DFT results

| compound | symmetry | functional | volume of the conventional unit cell [Å³] | number of formula units Z | volume per atom [Å³] |
|---|---|---|---|---|---|
| K7Ca8Bi8CrCl48 | P1 | HSEsol | 2253 | 1 | 31.29 |